Simulation summary

Crystal & Space group & experimental value & Theory & Birefringence at the HSE06 level & n$_{HSE06}$ \\
\hline
germanium telluride (GeTe) & Pnma, orthorhombic & GeTe (distorted rock-salt, R3m): refractive index = 6 (electronic part, low-frequency (long-wavelength) limit) & HSE06, on the structure from r²SCAN+rVV10, of the electrons alone, at long wavelengths & 0.973 & 4.105 \\